DFT results

HSE06 hybrid DFT run on CsHgGa2I8 (P-3) finished: sizes of the largest moments within atomic spheres (Hg) = 0.36 μB
HSE06 hybrid DFT run on monoclinic Sr2NbMoO6 (C2/m, No. 12) finished: sizes of the largest moments within atomic spheres (Mo) = 1.58 μB
HSE06 hybrid DFT run on triclinic Li3MnFe2(BO3)3 (P1, No. 1) finished: sizes of the largest moments within atomic spheres (Mn) = 4.12 μB, sizes of the largest moments within atomic spheres (Fe) = 3.39 μB
HSE06 hybrid DFT run on K2AgCu2Cl6 (C2/m) finished: sizes of the largest moments within atomic spheres (Cu) = 0.29 μB
HSE06 hybrid DFT run on K3UGe2O8 (P-3m1) finished: sizes of the largest moments within atomic spheres (U) = 0.88 μB
HSE06 hybrid DFT run on tetragonal RaSrCu2O4 (P4/mmm, No. 123) finished: sizes of the largest moments within atomic spheres (Cu) = 0.63 μB
HSE06 hybrid DFT run on monoclinic In2CrF4 (P2/m, No. 10) finished: sizes of the largest moments within atomic spheres (Cr) = 3.19 μB
HSE06 hybrid DFT run on Na2NiCl5 (P21/m) finished: sizes of the largest moments within atomic spheres (Ni) = 1.05 μB